Calculated properties

HSE run on rock-salt magnesium sulfide (space group Fm-3m, No. 225), S self-interstitial finished: (+2/+1) thermodynamic transition level above the valence band edge = 0.37 eV, (+2/+1) thermodynamic transition level below the conduction band edge = 3.44 eV, (+1/0) thermodynamic transition level above the valence band edge = 0.76 eV, (+1/0) thermodynamic transition level below the conduction band edge = 3.05 eV